First-principles data

Q: What does r²SCAN+U+rVV10 give for NiCo5O12 (space group P-1, #2)?
A: The elastic constant (C44) is 12.8 GPa, the elastic constant (C55) is 12.1 GPa, the elastic constant (C66) is 118 GPa, the elastic constant (C14) is 0.6 GPa, the elastic constant (C15) is 5.0 GPa and the elastic constant (C16) is -14.3 GPa.

Q: What does r2SCAN give for Sc12C5O (space group C2/m, #12)?
A: The elastic constant (C11) is 215 GPa, the elastic constant (C12) is 58.3 GPa, the elastic constant (C13) is 22.5 GPa, the elastic constant (C22) is 216 GPa, the elastic constant (C23) is 22.6 GPa and the elastic constant (C33) is 163 GPa.